Calculated properties

Ta₂BP [P6₃/mmc, hexagonal]
functional: hybrid DFT (HSE06)
density of states within about 0.2 eV of the Fermi energy: 0.166 states/eV per atom
VRH shear modulus G: 170.5 GPa
E_VRH: 413.6 GPa
elastic constant C11: 402.1 GPa
elastic constant C12: 128.8 GPa
elastic constant C13: 161.2 GPa